{"formula": "monoclinic strontium molybdenum oxide Sr3Mo2O7", "sg": "C2/c", "case": "bands: r2scan, kelvin: 600", "xc": "r²SCAN+DMFT on the frontier bands at 600 K", "z component of the instantaneous local moment in frontier-band DMFT [μB]": 1.67}
{"formula": "hexagonal rubidium potassium sodium arsenide RbKNaAs", "sg": "P6_3mc", "xc": "vdW-DF2", "remark": "doubtful: the gap is so narrow that the bands may be crossed or inverted", "calculated VBM–CBM gap [eV]": 0.1}
{"formula": "trigonal barium silver selenide BaAg2Se2", "sg": "P-3m1", "case": "electrons", "xc": "HSE06 with spin–orbit coupling", "(S²σ/τ)_max at T = 300 K [×10¹⁰ W/(m K² s)]": 1.6, "(S²σ/τ)_max at T = 600 K [×10¹⁰ W/(m K² s)]": 4.4, "(S²σ/τ)_max at T = 900 K [×10¹⁰ W/(m K² s)]": 7.8}
{"formula": "rhombohedral chromium selenide CrSe2", "sg": "R3m", "case": "at T = 600 K", "xc": "r²SCAN+rVV10", "v_median of heat carriers along the axis of largest κ [km/s]": 2.3, "median relaxation time of heat-carrying phonons along the highest-κ direction [ps]": 13}
{"formula": "NaTlCaBr6", "sg": "P-31c", "xc": "r²SCAN+rVV10", "magnitude of the Br quadrupole coupling constant [MHz]": 201, "Br NQR frequency ν_NQR (highest line) [MHz]": 106}
{"formula": "(10-10)-oriented hexagonal Mg-Ru-Pd-Sn compound Mg3RuPd2Sn3 surface", "sg": "P-62m", "case": "13.1 Å thin film", "xc": "hybrid DFT (HSE06)", "WF [eV]": 4.4}
{"formula": "cubic W-Pd compound W3Pd", "sg": "Pm-3n", "xc": "PET-OMat-S (machine-learned potential)", "E_form [eV per atom]": 0.2}
{"formula": "I-42d SiO2(001) on Fm-3m BaTe(100)", "xc": "r²SCAN+rVV10", "work per unit area to separate the interface into two free surfaces [J m⁻²]": 1.68, "shortest interfacial contact distance [Å]": 2.51, "interface dipole Δ [eV]": 2.59}
{"formula": "InAs/In0.625Al0.375P heterostructure, strained to InP (110)", "xc": "HSE06 with spin–orbit coupling", "barrier height for electrons going from the first layer to the second layer [eV]": 0.694, "barrier height for holes going from the first layer to the second layer [eV]": 0.704, "calculated band gap Eg of the first layer [eV]": 0.375, "calculated band gap Eg of the second layer [eV]": 1.772}
{"formula": "monoclinic yttrium neptunium chloride YNpCl6", "sg": "C2", "xc": "r²SCAN+rVV10 shifted to the HSE06 gap", "refractive index at 589 nm nearly normal to the ab plane": 1.71, "n (λ = 589 nm, E at 5° to a)": 1.75, "n (E ∥ b, λ = 589 nm)": 1.79}
{"formula": "(10-12)-oriented hexagonal gadolinium copper oxide GdCuO2 surface", "sg": "P6_3/mmc", "case": "terminated by half a plane of O over half a plane of O and CuO", "xc": "DFT (r2SCAN)", "energy of filled surface states above the top of the valence band [eV]": 0.11, "depth of empty surface states below the conduction band minimum [eV]": 0.47, "azimuthally averaged tensile surface stress [N/m]": 0.9}
{"formula": "monoclinic Li2SnO3", "xc": "DFT (r2SCAN)", "hole Fröhlich mass [mₑ]": 3.6, "electron Fröhlich mass [mₑ]": 0.46}